Simulation summary

Formula & Space group & System & Method & Remark & Result \\
\hline
CdIr$_2$Sr$_2$Zn$_3$ & #6 & - & r2SCAN meta-GGA & - & mean separation ⟨d⟩ between zinc and its 6 closest neighbors 2.642 Å; mean separation ⟨d⟩ between cadmium and its 6 closest neighbors 2.702 Å \\
HfZrCo2Ir2Zn2 & P-4m2 & 193Ir Mössbauer spectrum & r2SCAN meta-GGA & - & Ir isomer shift relative to Ir metal 0.92 mm/s \\
Cl$_6$LiMnSr & #5 & - & r²SCAN+SOC & - & magnetocrystalline anisotropy K 0.29 MJ/m³; E$_{MCA}$ 0.40 meV per magnetic atom; anisotropy field 3.4 T; magnetic hardness parameter 2.83; theoretical limit of the magnetic energy product (BH)_max 9 kJ/m³; total spin magnetisation (μ₀M_spin) 0.21 T \\
L12 CuPd$_3$ & - & - & rev-vdW-DF2 & doubtful & Fermi velocity averaged over the Fermi surface 3.161 10⁵ m/s \\
Ag$_5$O$_4$PSe & #129 & point defect Sr$_\text{Ag}$, Wyckoff 2c, x = 0.25, y = 0.25, z = 0.03, in the chemical potential limit that most favors the defect & r²SCAN with HSE06 band edges & further charges may be stable & defect formation energy ΔH$_D$,q (q = +1, E$_F$ = E$_V$) 1.04 eV; defect formation energy ΔH$_D$,q (q = 0, E$_F$ = E$_V$) 2.37 eV \\
Y(SeO3)F & P21/c & at 600 K & r2SCAN meta-GGA & - & intragrain lattice thermal conductivity along a for a grain size of 100 nm 1.8 W/(m·K); intragrain lattice thermal conductivity along b for a grain size of 100 nm 1.5 W/(m·K); grain-interior phonon thermal conductivity parallel to c at 100 nm grain size 1.4 W/(m·K) \\
MoS$_4$Te$_2$W$_2$ & #187 & - & r²SCAN+rVV10 & - & calculated band gap 0.06 eV \\
NiSi2 & Fm-3m & -0.75% biaxial strain in the (001) plane & WC & - & density of states within about 0.2 eV of the Fermi energy 0.295 states/eV per atom; Fermi velocity averaged over the Fermi surface 6.706 10⁵ m/s; strain energy 0.622 meV per atom; mean in-plane stress σ$_∥$ (positive = tensile) -1.034 GPa \\
CuFe$_3$O$_{16}$P$_4$ & #6 & - & r²SCAN+U & - & E$_f$ -2.04 eV per atom \\
Ge$_4$InLa$_4$Ni$_2$ & #12 & - & r2SCAN meta-GGA & - & E$_f$ -0.80 eV per atom \\
Ba3Hf2S7 & I4/mmm & - & r²SCAN+SOC & The undoped crystal's own electrons and holes change the coefficient by 10 μV/K or more up to 10¹⁸ per cm³ at 900 K, and the second set's often at heavier doping and lower temperature too. Those values hang on the gap, and on giving electrons and holes the same relaxation time. r2SCAN usually makes a gap too narrow. HSE06 gives these bands a gap of 1.49 eV & undoped a-axis Seebeck coefficient at 600 K -762 μV/K; undoped a-axis Seebeck coefficient at 900 K -515 μV/K; thermopower S (undoped, c direction, 600 K) 1080 μV/K; thermopower S (undoped, c direction, 900 K) 799 μV/K \\
Hf$_6$In$_2$N & #164 & - & r2SCAN meta-GGA & - & principal EFG component V$_{zz}$ at the Hf site -21.2 ×10²¹ V/m²; EFG asymmetry (Hf) 0.77; absolute value of the nuclear quadrupole coupling constant of hafnium 1728 MHz; highest NQR transition frequency for Hf 347 MHz; principal EFG component V$_{zz}$ at the In site -0.38 ×10²¹ V/m²; EFG asymmetry (In) 0.00 \\
GeSe$_8$SiSn$_2$ & #2 & - & r²SCAN+D3(BJ) & - & D$_{calc}$ 5.522 g/cm^3; average nearest-neighbour interatomic distance 2.544 Å; unit-cell edge length a 7.177 Å; b lattice parameter 7.226 Å; unit cell dimension c 7.371 Å; mean separation ⟨d⟩ between germanium and its 6 closest neighbors 2.586 Å \\
CsZnMnCl5 & C2/c & - & HSE06 hybrid DFT & - & size of the largest magnetic moment inside any manganese atomic sphere 4.43 μ_B \\
AlAuZr & #216 & - & r2SCAN meta-GGA & - & nearest-neighbour Au–Al distance 2.72 Å; nearest-neighbour Zr–Au distance 2.72 Å \\
Nb$_3$O$_6$Ti & #148 & electrons as charge carriers & r²SCAN+U+SOC & The undoped crystal's own electrons and holes change the coefficient by 10 μV/K or more up to 10¹⁸ per cm³ at 600 K and up to 10²⁰ at 900 K, and the second set's often at heavier doping and lower temperature too. Those values, of which some even have their sign reversed, hang on the gap, and on giving electrons and holes the same relaxation time. HSE06 gives these bands a gap of 1.36 eV & maximum PF/τ at 300 K 12 ×10¹⁰ W/(m K² s); maximum PF/τ at 600 K 14 ×10¹⁰ W/(m K² s); maximum PF/τ at 900 K 13 ×10¹⁰ W/(m K² s) \\